DFT results

r²SCAN+rVV10 predicts that H$_{8}$MnN$_{4}$S$_{4}$Sb$_{2}$ (C2/c, no. 15) has an electron effective mass of 0.51 electron masses. r²SCAN+rVV10 predicts that EuHAt (P4/nmm) has an electron effective mass of 0.48 electron masses. r²SCAN+rVV10 predicts that LaIn3Se6 (P21/m) has an electron effective mass of 0.14 electron masses. r²SCAN+U predicts that CaPbMn2F8 (Cmmm) has an electron effective mass of 1.10 electron masses. r²SCAN+rVV10 gives C$_{16}$H$_{11}$NOS (Cc, no. 9) an electron effective mass of 6.80 electron masses. r²SCAN+rVV10 gives perovskite BaZrS3 (Pnma) an electron effective mass of 0.40 electron masses. DFT (r2SCAN) predicts that Na$_{3}$O$_{3}$Y (Pm$\bar{3}$m, no. 221) has an electron effective mass of 0.42 electron masses. r²SCAN+rVV10 gives CdTe (P6422) an electron effective mass of 0.08 electron masses. In experiments on CdTe (zincblende, F-43m), the electron mass is 0.11 m_e (300 K).